Task: estimate the r2SCAN result for Zn$_{2}$NiV (space group #123).
Answer: n(V 3d) per atom summed over filled states 4.2, occupied V 3d band centre relative to E$_{F}$ -1.43 eV, n(Ni 3d) per atom summed over filled states 9.1, occupied Ni 3d band centre relative to E$_{F}$ -1.67 eV, n(Zn 3d) per atom summed over filled states 10 and occupied Zn 3d band centre relative to E$_{F}$ -7.34 eV

Q: What does r²SCAN+rVV10 give for amorphous Al71Y18Si6P5 oxide (remark: a learned potential made the glass)?
A: The mass density ρ$_{m}$ is 3.526 g/cm^3, the modulus of elasticity is 129.334 GPa, the mean cation coordination number is 4.848, the average nearest-neighbor bond length is 1.910 Å and the energy of formation ΔE$_{f}$ is -3.288 eV atom⁻¹.

Q: What does r2SCAN give for V11Ru (space group Immm)?
A: The EFG tensor eigenvalue V$_{zz}$ for Ru is -0.81 ×10²¹ V/m², the quadrupole asymmetry parameter for ruthenium is 0.67, the Ru quadrupolar coupling constant C$_{Q}$ (absolute value) is 9.02 MHz and the highest nuclear quadrupole resonance frequency of ruthenium is 2.52 MHz.

Task: estimate the r²SCAN+U result for CrAlIn$_{2}$O$_{6}$ (space group #146).
Answer: avg. spin mag. moment per Cr (own + induced) 3 Bohr magnetons